Computed values

With HSE03, we obtain for a (110)-oriented surface of RhSn4 in No. 142 (8.9 Å slab) a work function of 4.31 eV.
Calculations on a (100)-oriented surface of Ba2IrPtZn6 in No. 225 (top layer half a layer of Ba2Zn2, then IrPtZn4) with DFT (r2SCAN) yield a work function of 2.68 eV.
Calculations on a (11-20)-oriented surface of Li2CaAu3 in No. 194 with DFT (r2SCAN) yield a work function of 3.20 eV.
Calculations on the (110) surface of CaYRh2 in P4/mmm (9.5 Å film) with DFT (r2SCAN) yield a work function of 3.35 eV.
Calculations on a (100)-oriented surface of WRuO4 in No. 65 (6.8 Å slab) with DFT (r2SCAN) yield a work function of 5.85 eV.
With DFT (r2SCAN), we obtain for a (0001)-oriented surface of V2WMo2 in No. 166 (17.7 Å slab) a work function of 3.90 eV.
With r2SCAN+rVV10, we obtain for the (011) surface of In3SbTe2 in Immm (ending in In over Te, In and Sb) a work function of 4.27 eV.
Calculations on the (100) surface of BaAu2SnSb in I-4m2 (4.7 Å film) with DFT (LDA) yield a work function of 3.48 eV.
Calculations on a (110)-oriented surface of YTaB4 in No. 55 with DFT (r2SCAN) yield a work function of 3.85 eV.
With DFT (r2SCAN), we obtain for a (101)-oriented surface of Sr2Ti2As2OF2 in No. 139 (top layer F, then Sr) a work function of 2.05 eV.
With DFT (r2SCAN), we obtain for a (11-20)-oriented surface of Ta5P6 in No. 193 a work function of 4.07 eV.
With r2SCAN+rVV10, we obtain for a (11-22)-oriented surface of MgZn2-type BaMg2 a work function of 2.82 eV.
With DFT (r2SCAN), we obtain for a (01-12)-oriented surface of Ta2WC3 in No. 164 a work function of 3.92 eV.
With DFT (r2SCAN), we obtain for the (112) surface of Fe4RuSi5 in P4/mmm (no spin) a work function of 4.81 eV.
With DFT (r2SCAN), we obtain for the (101) surface of KBa2Bi2O7 in I4/mmm a work function of 3.50 eV.
With r2SCAN+rVV10, we obtain for a (010)-oriented surface of TlEr3Te2 in No. 71 a work function of 3.56 eV.